Simulation summary

- monoclinic Ba3Se2Sr3Te4 in C2, monoclinic: DFT (LDA) (remark: doubtful: it includes the strain energy of another functional's geometry) mixing energy relative to Sr3SeTe2 and Ba3SeTe2 in the Immm structure 14.85 meV/atom